Mg4HgTe5 (R-3m, #166) / GGA-PBEsol / unit cell volume (hexagonal axes): 786.6 Å³ / number of formula units Z: 3